Simulation summary

Ba2CaCr2CuF14 (C2/c) / r2SCAN+U / elastic stiffness C11 95.8 GPa / elastic stiffness C12 48.3 GPa / elastic stiffness C13 31.5 GPa / elastic stiffness C22 108 GPa / elastic stiffness C23 38.0 GPa / elastic stiffness C33 113 GPa
Al2CaZn2 (I4/mmm) / DFT-r2SCAN / max. phonon frequency 296 1/cm / average phonon wavenumber 182 1/cm / Debye temperature from the first moment of the phonon density of states 350 K / largest phonon band gap 0 1/cm / vibrational energy at 0 K 33.9 meV/atom / specific heat cv at 298 K 0.517 kJ/(kg K)